r2SCAN with HSE06 band edges run on Cs2 I4 O11 in P2₁/c, H interstitial finished: zero phonon line (hole capture at charge -1) = 2.43 eV, relaxation energy (hole capture at charge -1) = 1.22 eV, emission peak if radiative (hole capture at charge -1) = 1.22 eV, emission width at 300 K (hole capture at charge -1) = 0.64 eV